| formula | symmetry | case | observed | functional | result |
|---|---|---|---|---|---|
| AgCl₃Sn | P1 | - | - | G0W0+BSE | binding energy of the lowest Q = 0 exciton 0.771 eV; photon energy of the first optically allowed exciton resonance 4.047 eV; refractive index at 589 nm including excitonic effects 2.079 |
| ClCsHRb | R3m | biaxial ε∥ = +1.6%, (0001) plane | - | G0W0+BSE | binding energy of the lowest Q = 0 exciton 1.272 eV; photon energy of the first optically allowed exciton resonance 4.483 eV; refractive index at 589 nm including excitonic effects 1.707 |
| MgB2SeS3 | Cm | +2.25% biaxial strain in the (100) plane, other dimensions held | - | HSE06+BSE | binding energy of the lowest Q = 0 exciton 0.287 eV; refractive index at 589 nm including excitonic effects 2.438 |
| C2H8ClNOGe | P-1 | - | - | HSE06+BSE | binding energy of the lowest Q = 0 exciton 1.415 eV; photon energy of the first optically allowed exciton resonance 4.021 eV; refractive index at 589 nm including excitonic effects 1.709 |
| β-cristobalite-type GeO₂ | I4̄2d | biaxial ε∥ = +3%, (001) plane | unstrained GeO2 (quartz, P3121): refractive index 1.735 | G0W0+BSE | binding energy of the lowest Q = 0 exciton 1.142 eV; photon energy of the first optically allowed exciton resonance 5.905 eV; refractive index at 589 nm including excitonic effects 1.658 |
| F₆PbSr | Fm3̄m | - | - | HSE06+BSE | binding energy of the lowest Q = 0 exciton 3.364 eV; photon energy of the first optically allowed exciton resonance 3.474 eV; refractive index at 589 nm including excitonic effects 1.504 |
| NiO₃Sr | P6₃mc | (101̄0)-oriented surface, slab thickness = 4.6 Å | - | HSE06+BSE | binding energy of the lowest Q = 0 exciton 2.247 eV; photon energy of the first optically allowed exciton resonance 2.534 eV |
| CSe | Pnma | at p = 0.5 GPa | - | G0W0+BSE | binding energy of the lowest Q = 0 exciton 1.790 eV; photon energy of the first optically allowed exciton resonance 3.713 eV; lowest photon energy hν with α ≥ 10 μm⁻¹ 4.004 eV; reflectance (589 nm) 8.324 %; refractive index n (λ = 589 nm) 1.811 |